r²SCAN with HSE06 band edges gives a B vacancy (V_B) in alpha-B6O (Wyckoff position 18h (0.16, 0.84, 0.14)) a unpaired electrons (charge +1) of 0.00, a unpaired electrons (charge 0) of 1 and a unpaired electrons (charge -1) of 0.00. r²SCAN+rVV10 with HSE06 band edges predicts that C replacing P (C_P) in ordered KMgAs0.5P0.5 (space group P4mm) has a unpaired electrons (charge +1) of 2, a unpaired electrons (charge 0) of 1 and a unpaired electrons (charge -1) of 0.00. r²SCAN with HSE06 band edges gives Al replacing Ti (Al_Ti) in RTP (RbTiO(PO4)) (4a site at (0.25, 0.76, 0.82)) a unpaired electrons (charge +1) of 0.00, a unpaired electrons (charge 0) of 1 and a unpaired electrons (charge -1) of 0.00. r²SCAN+rVV10 with HSE06 band edges gives interstitial F in WOF4 (space group I4) a unpaired electrons (charge +2) of 1, a unpaired electrons (charge +1) of 0.00, a unpaired electrons (charge 0) of 1 and a unpaired electrons (charge -1) of 0.00. r²SCAN+rVV10 with HSE06 band edges gives a Cd vacancy (V_Cd) in ordered Mg0.4Cd0.6Te0.2S0.8 (space group I-4m2) (4e site (0, 0, 0.19)) (remark: further charges may be stable) a unpaired electrons (charge -1) of 1 and a unpaired electrons (charge -2) of 0.00. r²SCAN+rVV10 with HSE06 band edges predicts that N replacing Si (N_Si) in Sr2GaSiP (space group P2_1/m) has a unpaired electrons (charge +1) of 0.00, a unpaired electrons (charge 0) of 1 and a unpaired electrons (charge -1) of 0.00. r²SCAN with HSE06 band edges gives Ge replacing As (Ge_As) in zinc-blende AlAs a unpaired electrons (charge +1) of 2, a unpaired electrons (charge 0) of 1 and a unpaired electrons (charge -1) of 0.00. r²SCAN with HSE06 band edges predicts that an O interstitial (O_i) in Fr2ZrW3O12 (space group C2) has a unpaired electrons (charge +3) of 1, a unpaired electrons (charge +2) of 0.00, a unpaired electrons (charge +1) of 1, a unpaired electrons (charge 0) of 0.00 and a unpaired electrons (charge -2) of 0.00. r²SCAN with HSE06 band edges predicts that a Cd vacancy (V_Cd) in ordered Mg0.5Cd0.5SiP2 (space group I-4) has a unpaired electrons (charge -1) of 1 and a unpaired electrons (charge -2) of 0.00. r²SCAN with HSE06 band edges gives Mo replacing vanadium (Mo_V) in AlVO4 (space group C2/m) (remark: further charges may be stable) a unpaired electrons (charge +1) of 0.00 and a unpaired electrons (charge 0) of 1. r²SCAN+rVV10 with HSE06 band edges gives Br replacing Se (Br_Se) in As2Se3 (space group P-1) (2i site at (0.32, 0.78, 0.89)) a unpaired electrons (charge +1) of 0.00, a unpaired electrons (charge 0) of 1 and a unpaired electrons (charge -1) of 0.00. r²SCAN with HSE06 band edges gives O replacing As (O_As) in SrZn2As2 (space group P-3m1) a unpaired electrons (charge +1) of 0.00, a unpaired electrons (charge -1) of 0.00 and a unpaired electrons (charge -2) of 1. r²SCAN with HSE06 band edges predicts that a Ga interstitial (Ga_i) in ordered Ga0.875Al0.125P (space group F-43m) (remark: further charges may be stable) has a unpaired electrons (charge +3) of 0.00, a unpaired electrons (charge +2) of 1 and a unpaired electrons (charge +1) of 0.00. r²SCAN with HSE06 band edges predicts that Eu on Ga's site in GaAl3As4 (space group P-43m) has a unpaired electrons (charge 0) of 6 and a unpaired electrons (charge -1) of 7. r²SCAN with HSE06 band edges gives W replacing Ta (W_Ta) in orthorhombic CaBi2Ta2O9 a unpaired electrons (charge +1) of 0.00, a unpaired electrons (charge 0) of 1 and a unpaired electrons (charge -1) of 0.00. r²SCAN+rVV10 with HSE06 band edges predicts that a W interstitial (W_i) in tungstenite (WS2) (space group P6_3/mmc) has a unpaired electrons (charge +3) of 3, a unpaired electrons (charge +2) of 2, a unpaired electrons (charge +1) of 1, a unpaired electrons (charge 0) of 0.00, a unpaired electrons (charge -1) of 1 and a unpaired electrons (charge -2) of 0.00.